Calculated properties

Q: What does PBE give for orthorhombic Ta₄Mo₂SiCN₄ (Imm2)?
A: The unit cell volume (24 atoms) is 299.7 Å³.

Task: estimate the vdW-DF3-opt2 result for MgAgAs-type hafnium nickel tin.
Answer: unit-cell volume (Z = 4) 223.7 Å³

Q: What does WC give for Na4ZnAs2 (R-3m)?
A: The unit cell volume (hexagonal axes) is 562.2 Å³ and the number of atoms in the cell is 21.

Q: What does MACE-MPA-0+D3(BJ) (machine-learned potential) give for InCuS2 (R-3m)?
A: The volume of the unit cell (hexagonal axes, 12 atoms) is 269.0 Å³.

Q: What does PBEsol give for orthorhombic In₅AlAs₆ (Pmm2)?
A: The cell volume V (Z = 1) is 327.5 Å³.

Task: estimate the optB86b-vdW result for open-framework silicon (Si24) (Cmcm).
Answer: volume of the unit cell (24 atoms) 523.6 Å³

Task: estimate the PBEsol result for orthorhombic Ir₂PtCu₂Al₃ (Cmm2).
Answer: volume of the conventional unit cell 215.3 Å³, number of atoms in the cell 16 and volume per atom 13.46 Å³

Task: estimate the PBEsol result for tetragonal Sc₃Ir₂Ag (P4/mmm).
Answer: unit cell volume (Z = 1) 103.6 Å³

Task: estimate the optB86b-vdW result for monoclinic ordered Ge₀.₇₅Si₀.₂₅S₂ (P2₁/m).
Answer: unit cell volume 539.5 Å³, number of atoms in the cell 24 and volume per atom 22.48 Å³

Q: What does PBEsol give for Ba2PdGe (R3m)?
A: The volume of the conventional unit cell (hexagonal axes, 12 atoms) is 449.6 Å³.

Q: What does optPBE-vdW give for rhombohedral Ba₂PtCu (R3m)?
A: The cell volume V (hexagonal axes) is 441.2 Å³ and the number of atoms in the cell is 12.

Task: estimate the r2SCAN+rVV10 result for alpha-strontium cyanamide.
Answer: volume of the unit cell (16 atoms) 262.7 Å³ and volume per atom 16.42 Å³

Task: estimate the r2SCAN result for trigonal B₆AsN₄ (P3).
Answer: unit cell volume (Z = 6) 730.6 Å³

Task: estimate the r2SCAN result for monoclinic Hf₃Mn₈Al (Cm).
Answer: unit-cell volume (Z = 2) 369.4 Å³

Q: What does PBEsol give for trigonal In₄NAs₃ (P3m1)?
A: The unit cell volume is 198.0 Å³, the number of formula units Z is 1 and the volume per atom is 24.75 Å³.

Q: What does WC give for rock salt germanium telluride?
A: The cell volume is 210.3 Å³ and the number of atoms in the cell is 8.